cubic HgYAuGa [F-43m] by DFT-PBEsol => cell volume 320.6 Å³, number of atoms in the cell 16
orthorhombic AgAuSn8 [C222] by DFT-r2SCAN => cell volume V (20 atoms) 512.6 Å³
Sr2ZrRuO6 [P4/mmm] by DFT-PBEsol => volume of the unit cell (Z = 1) 129.5 Å³
tetragonal RhBe2 [I4/mmm] by DFT-PBEsol => volume of the conventional unit cell 58.44 Å³, number of atoms in the cell 6